Calculated properties

Task: estimate the GGA-PBEsol result for KFeAgF6 [C2] (remark: another spin order may be lower).
Answer: net moment per formula unit 4.00 μB

Q: What does r²SCAN give for PbWO4 [P213]?
A: The net magnetic moment is 0.00 μB per formula unit.

Q: What does rev-vdW-DF2 give for Mg2P2Se6 [R-3]?
A: The net magnetic moment is 0.00 μB/formula unit.

Task: estimate the GGA-PBEsol result for C15 ZrFe2 [Fd-3m].
Answer: magnetic moment 2.91 μB per formula unit